Nb2Co2GaP [I-42d, #122] | MACE-MPA-0 (machine-learned potential) | lowest ω_opt(Γ) (< 0 if imaginary) 107.7 1/cm